DFT results

At the HSE06's gap, shifted by Allen-Heine-Cardona theory (r2SCAN) and a learned potential's expansion (of a structure that only it relaxed) level, AlGeO3 (space group P-31m) shows an E_g (300 K, r2SCAN phonons) of 4.46 eV.